| formula | space group | theory | remark | undoped Seebeck coefficient (third, 300 K) [μV/K] | undoped Seebeck coefficient (third, 600 K) [μV/K] | undoped Seebeck coefficient (third, 900 K) [μV/K] |
|---|---|---|---|---|---|---|
| AuGeP | C2 | r²SCAN with spin–orbit coupling | The undoped crystal's own electrons and holes change the coefficient by 10 μV/K or more up to 10¹⁸ per cm³ at 600 K and up to 10¹⁹ at 900 K, and the second set's often at heavier doping and lower temperature too. Those values hang on the gap, and on giving electrons and holes the same relaxation time. r2SCAN usually makes a gap too narrow. HSE06 gives these bands a gap of 0.57 eV | 402 | 347 | 246 |